GLLB-SC predicts that NaSbBr2F2 (space group P-1, no. 2) has a calculated difference between the direct and fundamental band gaps (GLLB-SC) of 0.05 eV.